crystal  symmetry  functional  result
CoNiZn2  #123  DFT-r2SCAN  volume of the conventional unit cell (4 atoms) 47.52 Å³
CsKZn2P2  C2/m  DFT-r2SCAN  volume of the conventional unit cell 314.4 Å³; number of formula units Z 2; volume per atom 26.20 Å³
ZnBe31O32  #215  DFT-r2SCAN  volume of the conventional unit cell (64 atoms) 446.7 Å³; volume per atom 6.980 Å³
Zn2SSe  #160  DFT (LDA)  volume of the conventional unit cell (hexagonal axes) 242.8 Å³; number of formula units Z 3
PuNi2Ge2  I4/mmm  DFT-r2SCAN  volume of the conventional unit cell (10 atoms) 163.1 Å³; volume per atom 16.31 Å³
Mg3TiRh4  #123  DFT (LDA)  volume of the conventional unit cell (8 atoms) 112.4 Å³
La3PrFe4O12  #6  r2SCAN+U  volume of the conventional unit cell 243.8 Å³; number of atoms in the cell 20; volume per atom 12.19 Å³
RuRh3  P4/mmm  DFT-r2SCAN  volume of the conventional unit cell 54.84 Å³; number of atoms in the cell 4
NbPtSi  #62  PET-OMat-S (machine-learned potential)  volume of the conventional unit cell 184.8 Å³; number of formula units Z 4
ZrRhPtGa  #119  DFT-r2SCAN  volume of the conventional unit cell 127.5 Å³; number of atoms in the cell 8
InAlS3  Cm  SCAN  volume of the conventional unit cell (Z = 4) 419.2 Å³
Na3AgS2  #72  rev-vdW-DF2  volume of the conventional unit cell 555.1 Å³; number of formula units Z 4
Lu2MoO6  C2/c  DFT-HSE06  volume of the conventional unit cell 884.9 Å³; number of formula units Z 8
Li4AgF5  #166  DFT (LDA)  volume of the conventional unit cell (hexagonal axes) 260.4 Å³; number of formula units Z 3
γ′-WCo3  -  DFT-PBE  volume of the conventional unit cell 46.33 Å³; number of atoms in the cell 4
BaTiF6 (barium hexafluorotitanate)  #166  r2SCAN+rVV10  volume of the conventional unit cell (hexagonal axes, 24 atoms) 336.5 Å³; volume per atom 14.02 Å³
Cs2PtF6 (cesium hexafluoroplatinate(IV))  #225  DFT-PBEsol  volume of the conventional unit cell (36 atoms) 721.2 Å³
TaCrSi  #62  DFT-r2SCAN  volume of the conventional unit cell (Z = 4) 172.8 Å³
LuOs2Si2  I4/mmm  DFT-PBEsol  volume of the conventional unit cell (10 atoms) 160.5 Å³
chalcopyrite cadmium silicon arsenide  #122  PET-OMat-S+D3(BJ) (machine-learned potential)  volume of the conventional unit cell (16 atoms) 381.4 Å³; volume per atom 23.84 Å³
SbTaC2  R3m  r2SCAN+rVV10  volume of the conventional unit cell (hexagonal axes, 12 atoms) 225.0 Å³; volume per atom 18.75 Å³
PbCl2-type thorium disulfide  #62  MACE-MPA-0 (a learned potential that was trained on PBE), at its own relaxed structure and not DFT's  volume of the conventional unit cell (Z = 4) 268.7 Å³
Sn2Si3  #12  DFT (LDA)  volume of the conventional unit cell 484.3 Å³; number of formula units Z 4
TiCrAl6  #123  TM  volume of the conventional unit cell 118.3 Å³; number of formula units Z 1; volume per atom 14.79 Å³
Li4ScF7  F-43m  DFT-r2SCAN  volume of the conventional unit cell (48 atoms) 591.4 Å³; volume per atom 12.32 Å³
2H-ScCuO2  -  AM05  volume of the conventional unit cell 101.3 Å³; number of atoms in the cell 8
Zr2S3Cl  #166  DFT-r2SCAN  volume of the conventional unit cell (hexagonal axes) 841.0 Å³; number of atoms in the cell 36
Na2IrBr5  #123  DFT-PBEsol  volume of the conventional unit cell 243.2 Å³; number of atoms in the cell 8; volume per atom 30.40 Å³
Sc2Y2GaN5  R-3m  MS0  volume of the conventional unit cell (hexagonal axes) 370.2 Å³; number of formula units Z 3
CdNi3O4  #223  PET-OMAD-S (machine-learned potential)  volume of the conventional unit cell 157.3 Å³; number of atoms in the cell 16; volume per atom 9.829 Å³
BaSe3  P-421m  DFT-r2SCAN  volume of the conventional unit cell 231.9 Å³; number of atoms in the cell 8
Ti17Ta3PtAu11C16  Cm  DFT-r2SCAN  volume of the conventional unit cell (Z = 2) 1229 Å³